{"compound": "montroydite (HgO)", "space_group": "Pnma", "method": "r2SCAN+rVV10", "Cv (T = 50 K) [J/(mol K)]": 19.2, "Cv (T = 100 K) [J/(mol K)]": 28.2, "Cv (T = 200 K) [J/(mol K)]": 37.6, "Cv (T = 298 K) [J/(mol K)]": 42.8, "Cv (T = 600 K) [J/(mol K)]": 47.8, "Cv (T = 1000 K) [J/(mol K)]": 49.0, "expt.": "heat capacity 44.06 J/(mol K) (red orthorhombic, single crystal, 298 K)"}